Rb2Co2O3 in Pnma by r²SCAN+U -> pressure derivative of the band gap 5.1 meV/GPa, computed volumetric deformation potential of the energy gap -0.18 eV, computed change in the smallest direct energy gap per unit volumetric strain -0.18 eV, d ln μ/d ln V of the magnetic moment μ 0.12, bulk modulus 35.2 GPa
orthorhombic KUTiTe₅ in #51 by r²SCAN+rVV10 -> electronic density of states N(EF) with SO coupling 0.30 per eV per atom
monoclinic K₃Pm₂DyTe₆ in #12 by HSE (remark: 4f levels left out) -> computed minimum direct energy gap 2.50 eV, computed band gap including spin-orbit coupling 1.58 eV, computed direct gap Eg,dir with spin-orbit coupling included 2.38 eV
dhcp Co by r²SCAN -> interband contribution to ε2 at 3 eV 14, interband contribution to ε2 at 5 eV 4.2
monoclinic Ga₄SiO₈ in #12 by r²SCAN -> compression modulus 186 GPa
Cs2LiScI6 in P-3m1 by HSE -> high-frequency relative permittivity 3.73, refraction index 1.93, birefringence δ 0.015, optical reflectivity at photon energies below Eg 0.101, electronic dipole polarizability 45.1 Å³ per formula unit
MgAu3Sn in Pmmn by r²SCAN -> ρλ along the worst axis 16.8 ×10⁻¹⁶ Ω m²
rhombohedral Pb₃Bi₂Te₆ in #166 by r²SCAN+rVV10 -> magnetic moment per atom 0.00 μB/atom